Computed values

compound & symmetry & case & theory & remark & result \\
\hline
baddeleyite-type HfO$_2$ & - & barium–barium complex (Ba$_{Hf}$–Ba$_{Hf}$) & DFT-r2SCAN & - & E$_{bind}$ for (Ba$_{Hf}$–Ba$_{Hf}$)$^{-4}$ from Ba$_{Hf}^{-2}$ + Ba$_{Hf}^{-2}$ (positive if bound) 0.47 eV \\
ZnTe & - & vacancy–chlorine complex (v$_{Te}$–Cl$_{Te}$) & DFT-r2SCAN & v_Te can rearrange into a lower defect & E$_{bind}$ for (Cl$_{Te}$–v$_{Te}$)$^{+3}$ from Cl$_{Te}^{+1}$ + v$_{Te}^{+2}$ (positive if bound) -0.49 eV \\
monoclinic ZrO2 & P21/c & La on Zr's site next to Sr on Zr's site & DFT-HSE06 & the host may rearrange around La_Zr–Sr_Zr(0); the host may rearrange around Sr_Zr(0) & E$_{bind}$ for neutral pair from neutral constituents (positive if bound) 0.80 eV \\
InGaZnO$_4$ & P2/m & zinc–oxygen divacancy (v$_{Zn}$–v$_{O}$), ordered alloy & DFT-HSE06 & - & E$_{bind}$ for (v$_{O}$–v$_{Zn}$)$^{0}$ from v$_{O}^{+2}$ + v$_{Zn}^{-2}$ (positive if bound) 1.97 eV \\
4H-SiC & - & carbon–titanium complex (C$_{i}$–Ti$_{Si}$) & DFT-HSE06 & - & E$_{bind}$ for p-type limit, E$_F$ = E$_v$ (positive if bound) 0.92 eV; E$_{bind}$ for E$_F$ = E$_v$ + E$_g$/2 (positive if bound) 1.46 eV; E$_{bind}$ for n-type limit, E$_F$ = E$_c$ (positive if bound) 1.74 eV; E$_{bind}$ for neutral pair from neutral constituents (positive if bound) 1.46 eV \\
HfZrO$_4$ & Pc & strontium–lanthanum complex (Sr$_{Hf}$–La$_{Hf}$), ordered alloy & PBE0 & - & E$_{bind}$ for (La$_{Hf}$–Sr$_{Hf}$)$^{0}$ from La$_{Hf}^{0}$ + Sr$_{Hf}^{0}$ (positive if bound) 0.22 eV; E$_{bind}$ for (La$_{Hf}$–Sr$_{Hf}$)$^{-3}$ from La$_{Hf}^{-1}$ + Sr$_{Hf}^{-2}$ (positive if bound) -0.44 eV \\
bixbyite In$_2$O$_3$ & Ia-3 & tin–tin complex (Sn$_{In}$–Sn$_{In}$) & DFT-HSE06 & - & E$_{bind}$ for (Sn$_{In}$–Sn$_{In}$)$^{+2}$ from Sn$_{In}^{+1}$ + Sn$_{In}^{+1}$ (positive if bound) -0.42 eV \\
beta-Si3N4 & P63/m & Ge on Si's site next to interstitial O & DFT-HSE06 & - & E$_{bind}$ for p-type limit, E$_F$ = E$_v$ (positive if bound) -0.07 eV; E$_{bind}$ for neutral pair from neutral constituents (positive if bound) 0.01 eV \\